Computed values

1. NaLiGeO3 [P21, no. 4]: r²SCAN total magnetic moment 0.00 μB per formula unit
2. Bi4MgS7 [Cm, no. 8]: r2SCAN+rVV10 net magnetic moment per f.u. 0.00 Bohr magnetons
3. MnSnPb [Ima2]: HSE (remark: another spin order may be lower) magnetic moment 4.12 μB per formula unit
4. MgCrO4 [Cmcm]: r²SCAN total magnetic moment 0.00 μB per formula unit